{"compound": "K4Ta2S11", "space_group": "P-1", "method": "r2SCAN+rVV10", "electron mass (at 11° from c) [m_e]": 2.2, "electron mass (at 11° from [110]) [m_e]": 4.0, "electron mass (at 30° from [1−11]) [m_e]": 10}
{"compound": "Mg8Ga2Sn", "space_group": "C2/m", "method": "r2SCAN", "elastic constant (C11) [GPa]": 67.7, "elastic constant (C12) [GPa]": 25.3, "elastic constant (C13) [GPa]": 31.2, "elastic constant (C22) [GPa]": 93.3, "elastic constant (C23) [GPa]": 28.7, "elastic constant (C33) [GPa]": 85.6}
{"compound": "FeCoAs", "space_group": "P-62m", "method": "r2SCAN", "mean on site force constant (Fe) [N/m]": 95, "mean on site force constant (Co) [N/m]": 169, "mean on site force constant (As) [N/m]": 211}
{"compound": "SrPd2P2", "space_group": "I4/mmm", "method": "r2SCAN", "resistivity at 300 K [μΩ cm]": 24.0}
{"compound": "K2Pd3S4", "space_group": "Fddd", "method": "r2SCAN", "volume [Å³ per atom]": 23.5}
{"compound": "RbKCeBr6", "space_group": "P-31c", "method": "r2SCAN+rVV10", "field gradient Vzz (Rb) [×10²¹ V/m²]": 1.74, "field gradient's asymmetry (Rb)": 0.00, "quadrupole coupling size (Rb) [MHz]": 5.61, "highest NQR line (Rb) [MHz]": 2.80, "field gradient Vzz (K) [×10²¹ V/m²]": 0.67, "field gradient's asymmetry (K)": 0.00}
{"compound": "Cs2KRhF6", "space_group": "Fm-3m", "method": "r2SCAN", "electron Frohlich coupling": 10.0, "mean longitudinal polar phonon [meV]": 26}
{"compound": "MnPd4Pt4", "space_group": "I4/mmm", "method": "r2SCAN", "volume [Å³ per atom]": 15.0}
{"compound": "BaFeIrO6", "space_group": "P312", "method": "r2SCAN+U", "field gradient Vzz (Ba) [×10²¹ V/m²]": -6.49, "field gradient's asymmetry (Ba)": 0.41, "quadrupole coupling size (Ba) [MHz]": 37.0, "highest NQR line (Ba) [MHz]": 19.0, "field gradient Vzz (Fe) [×10²¹ V/m²]": 4.56, "field gradient's asymmetry (Fe)": 0.31}
{"compound": "BiScO3 (010)/InP (110) heterojunction", "method": "r2SCAN+rVV10 with HSE06 band edges", "valence offset (film less substrate) [eV]": -2.11, "conduction offset (film less substrate) [eV]": 0.09}
{"compound": "CsPuSnCl6", "space_group": "P312", "method": "r2SCAN+U", "field gradient Vzz (Cl) [×10²¹ V/m²]": 4.95, "field gradient's asymmetry (Cl)": 0.86, "quadrupole coupling size (Cl) [MHz]": 9.78, "highest NQR line (Cl) [MHz]": 5.46}
{"compound": "Y5ScP6", "space_group": "C2/m", "method": "r2SCAN", "states at the Fermi level per eV per atom of its element (Y 4d)": 0.079, "states at the Fermi level per eV per atom of its element (Sc 3d)": 0.078, "states at the Fermi level per eV per atom of its element (P 3p)": 0.073}
{"compound": "Y4MgRuZn2", "space_group": "R-3m", "method": "r2SCAN", "plasma frequency [eV]": 3.30, "rms Fermi velocity [×10⁵ m/s]": 4.10, "resistivity times mean free path [×10⁻¹⁶ Ω m²]": 19.6, "lowest plasma frequency [eV]": 2.47, "highest plasma frequency [eV]": 3.65, "resistivity times mean free path along best axis [×10⁻¹⁶ Ω m²]": 16.0}
{"compound": "Mo8Fe", "space_group": "I4/mmm", "method": "r2SCAN", "states at the Fermi level per eV per atom of its element (Mo 4d)": 0.45, "states at the Fermi level per eV per atom of its element (Fe 3d)": 0.30}
{"compound": "TiVMn2", "space_group": "P4/mmm", "method": "r2SCAN + spin-orbit coupling", "orbital moments (spins along c, V) [μB]": -0.024, "orbital moments (spins along a, Ti) [μB]": -0.011, "orbital moments (spins along a, V) [μB]": -0.024}
{"compound": "Zr2Nb4FeAs2", "space_group": "Amm2", "method": "HSE06", "density of states within about 0.2 eV of the Fermi level [states/eV per atom]": 0.343}